First-principles data

Task: estimate the r2SCAN meta-GGA result for Gd3ScO [Pm-3m].
Answer: E_above_hull 116 meV/atom, cohesion energy 4.96 eV/atom, N(EF) 0.98 per eV per atom, unrenormalised electronic heat capacity coefficient 11.50 mJ/(mol K²) and D_calc 7.42 g/cc